Computed values

Q: What does PBEsol give for FeLuC2 (space group Amm2)?
A: The volume per atom is 11.1 Å³ per atom.

Q: What does r²SCAN give for Pd2SbTe (space group P-6m2)?
A: The G-modulus is 29 GPa and the elastic modulus is 79 GPa.

Task: estimate the r2SCAN shifted to the HSE06 gap result for Ag2SrSiSeS3 (space group P1).
Answer: refractive index at 589 nm in a direction 45° from the a axis 2.45, refractive index (589 nm, 50° from c) 2.61 and real part of the refractive index at 589 nm with the electric field 56° off the b axis 2.65

Q: What does r2SCAN+SOC give for holes in alpha-NbO2 (space group I41/a) (remark: The undoped crystal's own electrons and holes change the coefficient by 10 μV/K or more up to 10¹⁹ per cm³ at 600 K and up to 10²⁰ at 900 K, and the second set's often at heavier doping and lower temperature too. Those values, of which some even have their sign reversed, hang on the gap, and on giving electrons and holes the same relaxation time. r2SCAN usually makes a gap too narrow. HSE06 gives these bands a gap of 1.49 eV; The holes are so heavy that they may hop rather than move in bands, which the calculation assumes)?
A: The absolute Seebeck coefficient S(T = 300 K) at doping level N = 1e+18 cm⁻³ is 736 μV/K, the absolute Seebeck coefficient S(T = 300 K) at doping level N = 1e+19 cm⁻³ is 538 μV/K, the absolute Seebeck coefficient S(T = 300 K) at doping level N = 1e+20 cm⁻³ is 342 μV/K and the absolute Seebeck coefficient S(T = 300 K) at doping level N = 1e+21 cm⁻³ is 175 μV/K.

Q: What does r²SCAN give for holmium digallide (HoGa2) (space group P6/mmm)?
A: The ΔH_f is -0.75 eV atom⁻¹.

Q: What does r2SCAN+U give for NaLa2NpO6 (space group P21/c)?
A: The net spin moment is 0.20 μ_B/atom.

Task: estimate the r2SCAN+rVV10 with HSE06 band edges result for AgAuF4(100) on a BaSrTi2O6(110) [perovskite (100)] substrate.
Answer: valence band lineup (AgAuF4 measured from BaSrTi2O6) 0.256 eV and conduction band lineup (AgAuF4 measured from BaSrTi2O6) -0.749 eV

Q: What does r²SCAN give for Al3Cm3Si3O12N2 (space group C2)?
A: The electron m* (∥ c) is 6.5 mₑ and the electron mass parallel to the b-axis is 20 mₑ.

Task: estimate the r²SCAN result for AlAgBa (space group P21/c).
Answer: Bader partial charge averaged over Ba sites 1.19 e, Bader partial charge averaged over Ag sites -1.43 e and Bader partial charge averaged over Al sites 0.24 e

Q: What does r²SCAN give for Cs2AgMgF6 (space group P4/mmm)?
A: The 5p-projected electron count per Cs site in the occupied bands is 5.9, the occupied Cs 5p band centre relative to the VBM is -4.99 eV, the 4d-projected electron count per Ag site in the occupied bands is 9.3, the occupied Ag 4d band centre relative to the VBM is -2.58 eV, the 2p-projected electron count per F site in the occupied bands is 5.8 and the occupied F 2p band centre relative to the VBM is -2.14 eV.

Task: estimate the r²SCAN result for Ga2MgBa2 (space group Immm).
Answer: Ba-site V_zz -3.65 ×10²¹ V/m², η_Q(Ba) 0.62, magnitude of e²qQ/h at the Ba site 20.8 MHz, highest nuclear quadrupole resonance frequency of barium 11.1 MHz, Mg-site V_zz 2.82 ×10²¹ V/m² and η_Q(Mg) 0.73

Task: estimate the r2SCAN+rVV10 result for RbBaPaSe4 (space group I4mm).
Answer: distance to the convex hull 45 meV atom⁻¹, cohesive energy of the solid 4.75 eV atom⁻¹, volumetric mass density 5.19 g/cm^3 and formation energy with SOC -1.802 eV atom⁻¹